Simulation summary

HSE06 + spin-orbit coupling run on Ti2TeSe6 (space group C2/m) finished: smallest eigenvalue of the σ/τ tensor at zero doping and 300 K = 0.00037 ×10¹⁸ per Ω m s, smallest eigenvalue of the σ/τ tensor at zero doping and 600 K = 0.045 ×10¹⁸ per Ω m s, smallest eigenvalue of the σ/τ tensor at zero doping and 900 K = 0.28 ×10¹⁸ per Ω m s
r2SCAN run on ScMgAu2Si2 (space group P-6m2) finished: elastic constant C11 = 222 GPa, elastic constant C12 = 95.7 GPa, elastic constant C13 = 62.5 GPa, elastic constant C33 = 150 GPa, elastic constant C44 = 55.7 GPa
r2SCAN run on BaPb (space group Cmcm), (001) surface, ending in half a plane of BaPb over BaPb finished: electron work function = 2.90 eV
r2SCAN run on BaCu5ZnP2 (space group P4/mmm) finished: bulk modulus K = 85 GPa
r²SCAN+rVV10 run on cubic AuZn (110)/M'-GdTaO4 (010) interface finished: shortest interfacial contact distance = 2.06 Å, interface dipole barrier = 0.87 eV
r²SCAN+D3 run on a-GaSiTeSe (atomic ratio Ga:Si:Te:Se = 13:16:56.1:14.9) (remark: a learned potential made the glass) finished: ΔE_form = -0.142 eV/atom
r²SCAN+rVV10 run on Ni3RuSb3 (space group C2/m) finished: volume per atom = 16.1 Å^3/atom
r2SCAN run on α-LiSiON (remark: signs depend on the cell's orientation) finished: linear electro-optic coefficient r33 = -1.46 pm/V, linear electro-optic coefficient r51 = 0.20 pm/V, linear electro-optic coefficient r42 = 0.20 pm/V, linear electro-optic coefficient r13 = -0.19 pm/V, linear electro-optic coefficient r23 = 0.17 pm/V
the study of a defect (r²SCAN, against HSE06's band edges) run on MgMo2O7 (magnesium dimolybdate) (space group P21/c), Cu at an interstitial site finished: E_form (mid-gap Fermi level, growth conditions favoring the defect) = 0.45 eV, formation energy of the interstitial with the Fermi level at midgap, referenced to the pure element = 0.05 eV
r²SCAN+rVV10 run on C14H16N2O2S4 (space group P21/c) finished: energy spacing of the two uppermost valence bands = 0.00 eV
r²SCAN with HSE06 band edges run on Sr4O(SeO3)Se2 (space group Pm), F incorporated on the O sublattice, site 1b at 0.67 0.5 0.33, in the growth that favours it most (remark: further charges may be stable) finished: defect formation energy at mid-gap = 0.71 eV
r2SCAN run on Zr2NiRuBi2 (space group I-42d) (remark: signs depend on the cell's orientation) finished: piezoelectric matrix element d14 (strain-charge form) = 11.6 pC/N, piezoelectric matrix element d36 (strain-charge form) = 13.0 pC/N
r²SCAN+U run on CdCr2PaO8 (space group I-4m2) finished: electron DOS mass m_de = 4.3 m_0, CB effective density of states at 300 K = 2.3e+20 per cm³, energy offset of the next same-spin conduction band = 0.62 eV, exchange splitting between the conduction band minima of the two spin channels = 0.86 eV, hole effective mass = 1.8 m_0, density-of-states mass m_d* for holes = 7.0 m_0
r²SCAN with HSE06 band edges run on aragonite (calcium carbonate), Na incorporated on the Ca sublattice, in the growth that favours it most (remark: further charges may be stable) finished: formation energy in the 0 charge state with the Fermi level at the valence band maximum = 1.00 eV, formation energy in the -1 charge state with the Fermi level at the valence band maximum = 2.55 eV
r²SCAN+U shifted to the HSE06 gap run on CoVO4 (space group Cmcm) finished: photon energy at which the direct absorption coefficient reaches 1 μm⁻¹ = 3.70 eV, calculated absorption threshold measured from the band-gap energy = 0.59 eV, photon energy at which the direct absorption coefficient reaches 10 μm⁻¹ = 4.04 eV, α_direct at λ = 589 nm = 0.00 per μm, ideal PCE at 0.5 μm absorber thickness (direct transitions only) = 0.9 %
DSH run on Ba3Sc2O6 (space group I4/mmm) finished: calculated bandgap energy = 4.88 eV
r²SCAN+U run on BiNiO3 (bismuth nickelate) (space group P-1), neutral O vacancy defect, site 2i at 0.14 0.97 0.75, O-rich finished: Δμ_tot = 0.0 μB
PBEsol run on RuCo2Ni (space group Cm), at 16 GPa finished: volume per atom = 10.5 Å^3/atom
EAM (force field) run on purple gold (AuAl2), -1.5% biaxial strain in the (111) plane, other dimensions held finished: lowest zone-center optical phonon frequency (negative if imaginary) = 178.2 1/cm
HISS run on Hf3TaRu4 (space group P4/mmm), neutral Ta vacancy defect, 32-atom cell finished: D(E) averaged from about 0.4 eV below to about 0.4 eV above E_F = 0.115 states/eV per atom
r²SCAN+rVV10 run on Sr2CaSnSe4 (space group P2/m) finished: electron effective mass m_e* along the b direction = 0.32 m_0, electron effective mass m_e* at 5° to [101] = 0.38 m_0, electron effective mass m_e* at 6° to [10−1] = 0.73 m_0
r²SCAN+rVV10 run on C4H4BaO6 (barium tartrate) (space group P21/c) finished: effective electron mass at 10° to the c direction = 3.6 m_0, electron effective mass m_e* along the b direction = 6.9 m_0, electron effective mass at 10° from the normal to the bc plane = 17 m_0
r²SCAN+U run on Na2MnSiO4 (sodium manganese silicate) (space group Pc) finished: volume per atom = 13.1 Å^3/atom
PBEsol run on Cs2Cd2SPo2 (space group C2/m), +1% uniaxial strain along [001] finished: volume per atom = 38.2 Å^3/atom
r2SCAN run on ordered W0.75Mo0.25SeTe (space group Pmm2) (remark: doubtful) finished: average electron effective mass = 0.72 m_0
r2SCAN run on La3Mg4Ir4 (space group Immm) finished: PDOS(E_F) of lanthanum 5d orbitals per eV per atom of La = 0.52, PDOS(E_F) of lanthanum 4f orbitals per eV per atom of La = 0.057, PDOS(E_F) of iridium 5d orbitals per eV per atom of Ir = 0.25
r2SCAN run on Zr3Ru (space group Cmcm) finished: PDOS(E_F) of zirconium 4d orbitals per eV per atom of Zr = 1.17, PDOS(E_F) of ruthenium 4d orbitals per eV per atom of Ru = 0.54
r2SCAN run on TaPd2Cu (space group I4/mmm) finished: electric field gradient V_zz at Ta = 1.92 ×10²¹ V/m², EFG asymmetry parameter η at the Ta site = 0.00, absolute value of eQV_zz/h at the tantalum nucleus = 147 MHz, highest-frequency Ta NQR line = 31.6 MHz, electric field gradient V_zz at Pd = -2.14 ×10²¹ V/m², EFG asymmetry parameter η at the Pd site = 0.00
r2SCAN run on Ti4AuInN2 (space group P-6m2) finished: a-axis plasma energy = 3.6 eV, Drude plasma energy ħω_p in the c direction = 2.5 eV
r2SCAN run on ErMoO4F (space group P21/c), at 300 K finished: phononic part of the thermal conductivity = 2.7 W/(m·K), monoisotopic lattice thermal conductivity = 2.7 W/(m·K), lattice thermal conductivity of a polycrystal with 100 nm grains = 2.0 W/(m·K), lattice component of thermal diffusivity = 1.2 mm²/s, C_V = 2.33 MJ/(m³ K), anharmonic phonon linewidth as a percentage of phonon frequency (weighted by heat capacity) = 2.8
HSE06 run on Ba3Ta2O7 (space group Cmmm) finished: calculated band gap with SOC = 0.00 eV
SCAN run on V2Pd (space group P4/nmm), at 2 GPa finished: D(E) averaged from about 0.2 eV below to about 0.2 eV above E_F = 0.865 states/eV per atom